Formula & Space group & Theory & Remark & Result \\
\hline
alpha-Ta5Si3 & I4/mcm & r2SCAN meta-GGA & - & highest phonon frequency 491 cm-1; mean phonon frequency 231 cm-1; Debye temperature of the mean phonon frequency 443 K; widest phonon gap 103 cm-1; zero point energy 43.0 meV/atom; isochoric specific heat at 298 K 0.178 J/(g K) \\
H$_{3}$O$_{2}$ & C2/c & r2SCAN+rVV10 & - & highest phonon frequency 3484 cm-1; highest longitudinal phonon frequency at gamma 3484 cm-1; mean phonon frequency 1185 cm-1; Debye temperature of the mean phonon frequency 2273 K; widest phonon gap 1226 cm-1; zero point energy 220.3 meV/atom \\
BaCo$_{2}$S$_{3}$ & Cmcm & r2SCAN meta-GGA & has imaginary modes; may be too low, without LO-TO splitting & highest phonon frequency 378 cm-1 \\
Ti$_{4}$N$_{3}$ & Cmmm & r2SCAN meta-GGA & - & highest phonon frequency 637 cm-1; mean phonon frequency 390 cm-1; Debye temperature of the mean phonon frequency 747 K; widest phonon gap 94 cm-1; zero point energy 72.4 meV/atom; isochoric specific heat at 298 K 0.553 J/(g K) \\
Sb$_{10}$Se$_{3}$ & R$\bar{3}$m & r2SCAN+rVV10 & may be too low, without LO-TO splitting & highest phonon frequency 183 cm-1 \\
Ba$_{2}$OBr$_{2}$ & Ibam & r2SCAN+rVV10 & - & highest phonon frequency 422 cm-1; mean phonon frequency 134 cm-1; Debye temperature of the mean phonon frequency 258 K; widest phonon gap 81 cm-1; zero point energy 25.0 meV/atom; isochoric specific heat at 298 K 0.263 J/(g K) \\
K4Ru2OCl10 & I4/mmm & r2SCAN+rVV10 & - & highest phonon frequency 959 cm-1; highest longitudinal phonon frequency at gamma 959 cm-1; mean phonon frequency 191 cm-1; Debye temperature of the mean phonon frequency 367 K; widest phonon gap 437 cm-1; zero point energy 35.5 meV/atom \\
AgB$_{2}$PO$_{6}$ & C2/c & r2SCAN+rVV10 & - & highest phonon frequency 1456 cm-1; highest longitudinal phonon frequency at gamma 1456 cm-1 \\